First-principles data

At the PBEsol+DMFT level, TiAs in P63/mmc (at 7.5 GPa) shows a linear specific heat coefficient γ of 2.236 mJ/(mol K²). At the DFT (r2SCAN) level, Mg4Ni3Pd in R-3m shows an E_hull of 64 meV atom⁻¹, a cohesive energy E_c of 3.35 eV per atom, a DOS(E_F) of 0.31 per eV per atom, an unenhanced Sommerfeld coefficient γ of 5.92 mJ/(mol K²) and a volumetric mass density of 5.53 g/cm^3. At the PBEsol+DMFT level, Ni4Al in I4/m shows a linear specific heat coefficient γ of 17.455 mJ/(mol K²). According to r2SCAN+rVV10, a-Hf₂₁.₁Al₁₄.₇O₆₄.₂ (remark: a learned potential made the glass) has a lattice vibrational entropy at room temperature of 2.12 k_B per atom and a zero-point vibrational energy (ZPVE) of 76.2 meV atom⁻¹. At the PBEsol+DMFT level, ordered RhIn₀.₂₅Al₀.₇₅ in P4/mmm shows a linear specific heat coefficient γ of 1.768 mJ/(mol K²). At the DFT (r2SCAN) level, Hf₈Co₃Pd in C222 shows an E_hull of 81 meV atom⁻¹, a cohesive energy E_c of 6.02 eV per atom, a DOS(E_F) of 0.62 per eV per atom, an unenhanced Sommerfeld coefficient γ of 17.5 mJ/(mol K²), a volumetric mass density of 12.84 g/cm^3 and a DFT+SOC formation energy of -0.261 eV per atom. At the DFT (r2SCAN) level, BaCuAl in P2₁3 shows an E_hull of 36 meV atom⁻¹, a cohesive energy E_c of 3.38 eV per atom, a DOS(E_F) of 0.23 per eV per atom, an unenhanced Sommerfeld coefficient γ of 1.62 mJ/(mol K²) and a volumetric mass density of 4.73 g/cm^3. At the DFT (r2SCAN) level, CuSiAsS in R3m shows an entropy at 298.15 K of 110.00 J/(mol K). According to PBEsol+DMFT, NbMo3S7Se in P3m1 has a linear specific heat coefficient γ of 7.25 mJ/(mol K²). According to r2SCAN+rVV10, Sr₆As₂PS in P2₁/c has an E_hull of 97 meV atom⁻¹, a cohesive energy E_c of 3.86 eV per atom, a DOS(E_F) of 0.22 per eV per atom, an unenhanced Sommerfeld coefficient γ of 5.2 mJ/(mol K²) and a volumetric mass density of 3.75 g/cm^3. At the PBEsol+DMFT level, CoFe₇B₄ in Amm2 shows a linear specific heat coefficient γ of 142.3 mJ/(mol K²). According to DFT (r2SCAN), Sr₃Ir₂Zn₄ in C2/m has an E_hull of 68 meV atom⁻¹, a cohesive energy E_c of 3.12 eV per atom, a DOS(E_F) of 0.43 per eV per atom, an unenhanced Sommerfeld coefficient γ of 9.09 mJ/(mol K²), a volumetric mass density of 7.17 g/cm^3 and a DFT+SOC formation energy of -0.275 eV per atom. According to DFT (r2SCAN), ZrPdAg in I4mm has an E_hull of 0.0 meV atom⁻¹, a cohesive energy E_c of 4.69 eV per atom, a DOS(E_F) of 0.42 per eV per atom, an unenhanced Sommerfeld coefficient γ of 2.97 mJ/(mol K²) and a volumetric mass density of 9.41 g/cm^3. According to DFT (PBEsol), Pt2Al3 in P-3m1 has a lowest optical phonon frequency at Γ (imaginary shown as negative) of 111.3 cm-1, an isotropically averaged linear thermal expansion coefficient (TEC) at room temperature of 9.039 ppm/K, a Grüneisen coefficient at a temperature of 300 K of 1.902, a C_p at room temperature of 115.20 J/(mol K) and an entropy at 298.15 K of 148.30 J/(mol K). At the PBEsol+DMFT level, Pd₇Sn in Fm-3m shows a linear specific heat coefficient γ of 17.144 mJ/(mol K²). According to r2SCAN, harmonic, ZnAlON in Pmc2₁ has an ω_upper/ω_lower of the lowest phonon gap (r2SCAN, 1 if none) of 1.02, an E_ZPE (r2SCAN) of 79.1 meV atom⁻¹ and a r²SCAN-calculated S_vib at 298 K of 64.4 J/(mol K).